Computed values

formula & space group & experiment & method & result \\
\hline
WNaF$_4$ & P2/c & - & r2SCAN+U & density 5.65 g/cm3; formation energy with respect to competing phases 79 meV atom⁻¹ \\
GaAlBr2Cl2 & Fmm2 & - & r2SCAN+D4 & density 2.97 g/cm3; formation energy with respect to competing phases 34 meV atom⁻¹ \\
Si: the Si(001) surface with 1 Ga and 3 H added, structure 86a3ac & - & - & PBEsol & energy relative to the initial configuration 0.09 eV \\
MnNiS$_2$ & I$\bar{4}$2d & - & r²SCAN & net magnetization 0.75 μB/atom \\
YLi$_3$I$_6$ & C2 & - & r2SCAN+rVV10 & heat of formation -1.47 eV per atom \\
Te$_2$O$_2$F$_8$ & P$\bar{1}$ & - & r2SCAN+D4 & atomic volume 14.1 Å^3/atom \\
CuTi$_2$Sb$_3$ & P$\bar{4}$m2 & - & r²SCAN & density 7.35 g/cm3; formation energy with respect to competing phases 71 meV atom⁻¹; crystal binding energy relative to isolated atoms 3.81 eV per atom; electronic DOS g(E$_F$) 0.61 per eV per atom \\
orthorhombic TiBaO$_3$ & - & TiBaO3 (tetragonal, P4mm): smallest direct gap 3.13 eV (single crystal, 298 K, from k^2 extrapolation, optical absorption edge) & LAK & computed E$_g$ (direct) 3.483 eV \\